We ran SevenNet-0 (machine-learned potential) on RbTiBr₃ (space group #194) and found that its conventional cell volume is 309.1 Å³, its number of formula units Z is 2 and its volume per atom is 30.91 Å³. We ran r2SCAN meta-GGA on SrCu6P2 (space group P4/mmm) and found that its cell volume V (Z = 1) is 136.0 Å³ and its volume per atom is 15.11 Å³. We ran LAK on YAlO2S (space group P4mm) and found that its unit-cell volume (Z = 1) is 74.31 Å³. We ran DFT (PBEsol) on ZnAuSb (space group #186) and found that its volume of the unit cell (Z = 2) is 127.9 Å³. When HfZrN₂ (space group #187) is calculated with DFT (PBE), the volume of the unit cell is 48.10 Å³ and the number of formula units Z is 1. We ran HSE06+D3 on yttrium(III) selenide (Y₂Se₃) (space group #70) and found that its volume of the unit cell is 2187 Å³ and its number of atoms in the cell is 80. We ran DFT (PBEsol) on Ni3Te4 (space group R-3m) and found that its cell volume V (hexagonal axes) is 411.1 Å³, its number of atoms in the cell is 21 and its volume per atom is 19.58 Å³. We ran r2SCAN meta-GGA on TcIrSi₂ (space group #225) and found that its unit cell volume is 204.0 Å³, its number of atoms in the cell is 16 and its volume per atom is 12.75 Å³. When K₂TiS₃ (space group #63) is calculated with HSE06 hybrid DFT, the cell volume is 643.9 Å³, the number of atoms in the cell is 24 and the volume per atom is 26.83 Å³. We ran r2SCAN meta-GGA on ordered Mg₀.₇₅Zn₀.₂₅O (space group #221) and found that its unit cell volume (8 atoms) is 75.28 Å³. When BaZrN₂ (space group #166) is calculated with r2SCAN meta-GGA, the unit cell volume (hexagonal axes) is 191.0 Å³ and the number of atoms in the cell is 12. We ran r2SCAN meta-GGA on Tl3Cu2CdF9 (space group P-3m1) and found that its conventional cell volume is 220.2 Å³ and its number of formula units Z is 1.